Crystal & Symmetry & Functional & Perceptual lightness L* & CIELAB a* (+ red, − green) & b* coordinate in CIELAB colour space & CIE 1976 a,b chroma \\
\hline
Zn2Cu & Cmcm, orthorhombic & r2SCAN & 76 & 28 & -8 & 29 \\
NbFe2Ru & F-43m & r2SCAN & 80 & -1 & -1 & 2 \\
GaZn2NiLa & P4/mmm, tetragonal & r2SCAN & 79 & -5 & 4 & 7 \\
Cu4Nb3Si4 & Immm, orthorhombic & r2SCAN & 76 & 0.00 & 0.00 & 1 \\
ZnMg4Ba & Pmma, orthorhombic & r2SCAN & 87 & -1 & -1 & 1 \\
AlPdRh & I4mm, tetragonal & r2SCAN & 83 & -3 & 11 & 12 \\
Au4La3Ba & Pm, monoclinic & r2SCAN & 79 & -3 & 21 & 21 \\
Sr3Au4Zn4 & Immm & r2SCAN & 83 & 4 & 0.00 & 4 \\
HfNb11 & Cmmm & r2SCAN & 77 & 4 & -3 & 5 \\
Zn5MoZr6 & Cmmm, orthorhombic & r2SCAN & 79 & -1 & 2 & 2 \\
Au2PtY & Cmcm, orthorhombic & r2SCAN & 78 & -1 & 0.00 & 1 \\
BiGa4Mg5 & P4/mmm, tetragonal & r2SCAN & 90 & 15 & 10 & 18 \\